Ag on Ge(001)
functional: DFT-r2SCAN
interfacial energy: 0.86 J m-2

Hf5Si3 on top of Si (001), with segregated Er
functional: r2SCAN with HSE06 band edges
remark: this method failed its lab check; 4f levels left out
ΦBn: 0.29 eV
ΦBp: 0.83 eV

tetragonal YPdZnSi2 in I-4m2
functional: DFT-r2SCAN
stiffness coefficient c11: 203 GPa
stiffness coefficient c12: 65.6 GPa
stiffness coefficient c13: 88.5 GPa
stiffness coefficient c33: 227 GPa
stiffness coefficient c44: 86.6 GPa
stiffness coefficient c66: 55.4 GPa

monoclinic V2Pd8Sn in C2/m
functional: DFT-r2SCAN
density of states at the Fermi energy including spin-orbit interaction: 0.74 per eV per atom

rhombohedral barium hexafluoroplumbate in R-3, holes
functional: HSE06 + spin-orbit coupling
remark: The holes are so heavy that they may hop rather than move in bands, which the calculation assumes
Seebeck coefficient at 900 K and a carrier concentration of 1e+18 cm⁻³: 911 μV/K
Seebeck coefficient at 900 K and a carrier concentration of 1e+19 cm⁻³: 713 μV/K
Seebeck coefficient at 900 K and a carrier concentration of 1e+20 cm⁻³: 515 μV/K
Seebeck coefficient at 900 K and a carrier concentration of 1e+21 cm⁻³: 317 μV/K

monoclinic Ba2LaTaO6 in C2/m, at 10 GPa
functional: DFT-PBEsol
remark: without LO-TO splitting
top zone-centre optical mode: 826 cm⁻¹

hexagonal CuAuGa in P-62m
functional: DFT-r2SCAN
E_f: -0.1 eV atom⁻¹

hexagonal Ti4InAlN2 in P-6m2
functional: DFT-r2SCAN
ε2 at 0.5 eV excluding the intraband (Drude) term: 34
ε2 at 0.75 eV excluding the intraband (Drude) term: 30
ε2 at 1 eV excluding the intraband (Drude) term: 32
ε2 at 1.25 eV excluding the intraband (Drude) term: 26
ε2 at 1.5 eV excluding the intraband (Drude) term: 20
ε2 at 2 eV excluding the intraband (Drude) term: 20

Pd2HfGa in Fm-3m
functional: r2SCAN-L
average volume per atom: 16 A^3/atom

P-3m1 MgBr2(0001) on Pnma Ca2SiO4(100)
functional: r2SCAN+rVV10
W_sep: 0.258 J m-2
minimum distance across the interface d_min: 2.99 angstrom
interface dipole Δ: 0.165 eV

K2Se3 (100) (Cmc21) on a ZnTiO3 (10-14) (R-3) substrate
functional: r2SCAN+rVV10
W_sep: 0.685 J m-2
minimum distance across the interface d_min: 2.44 angstrom
interface dipole Δ: -0.457 eV

orthorhombic YFe2Co2B in Cmm2
functional: DFT-r2SCAN
mass per unit volume: 7.10 g/cm³

hexagonal CuCNS in P63mc, +3.6% [0001]/[1-100] shear strain
functional: DFT-r2SCAN
mean NN distance: 1.469 angstrom
minimum first-shell distance around Cu: 1.884 angstrom
d_max from Cu to its first coordination shell: 1.884 angstrom

orthorhombic CaV4O10 in Pmm2
functional: r2SCAN+U shifted to the HSE06 gap
long-wavelength refractive index: 2.08
optical dielectric constant: 4.35
RI at 589 nm: 2.26
birefringence in the long-wavelength limit: 0.131
Δn at 589 nm: 0.130
photon energy at which the direct absorption coefficient reaches 1 μm⁻¹: 1.70 eV

hexagonal Ti4GeC2P in P-6m2
functional: DFT-r2SCAN
remark: metallic, and in good metals electrons carry most of the heat
electronic thermal conductivity κe at 300 K estimated using the Wiedemann-Franz law: 34 W/(m K)
bulk-to-shear modulus ratio: 1.43
speed of longitudinal sound waves: 8.18 km s⁻¹
shear-wave speed cs: 4.93 km s⁻¹
Debye sound velocity vD: 5.45 km s⁻¹
Debye temperature (ΘD): 690 K
κ_min: 1.8 W/(m K)

AlAs1−xSbx (x = 0.6875)/In0.125Ga0.875As0.625Sb0.375 (substrate: InP(001))
functional: HSE06 + spin-orbit coupling
conduction band step from the first layer to the second layer: -0.536 eV
valence band step from the second layer to the first layer: -0.192 eV
calculated band gap of the first layer: 1.324 eV
calculated band gap of the second layer: 0.596 eV

Cs2AgAuSe2 in P-6m2
functional: DFT-r2SCAN
bulk modulus: 33 GPa

Gd2CuO4 in Cmce, at 300 K
functional: DFT-r2SCAN
grain-interior phonon thermal conductivity parallel to a at 100 nm grain size: 3.9 W/(m K)
lattice thermal conductivity along the b axis within a single 100 nm grain: 5.5 W/(m K)
phonon thermal conductivity in the c direction inside one 100 nm grain: 6.3 W/(m K)

Cu2In in Fd-3m
functional: DFT-r2SCAN
bulk modulus: 120 GPa

triclinic silver(II) hexafluoroantimonate in P-1
functional: r2SCAN+rVV10
⟨V_Bader⟩(Ag): 14.8 Å^3
⟨V_Bader⟩(Sb): 8.3 Å^3
⟨V_Bader⟩(F): 14.5 Å^3

orthorhombic CoMnTe in Cmcm
functional: DFT-r2SCAN
remark: With all its spins parallel, the crystal lies 21 meV per spin above this order in r2SCAN+rVV10, which is far less than in the model. So its spins don't follow the model, and none of these values can be relied on
Weiss constant θ: -1260 K

trigonal Ga2Al2N3Sb in P3m1, at 5 GPa
functional: DFT-HSE06
remark: without LO-TO splitting
top zone-centre optical mode: 773 cm⁻¹

(10-10)-oriented hexagonal thallium(I) arsenate surface in P63, terminated by Tl over O and Tl, from the bulk band edges
functional: DFT-HSE06
surface ionisation energy: 5.8 eV

trigonal CoTaTe2 in P3m1, 600 K
functional: r2SCAN+rVV10
median mean free path Λ of thermal energy carriers: 45 nm
median speed of heat-carrying phonons: 2.2 km s⁻¹
median relaxation time of heat-carrying phonons: 14 ps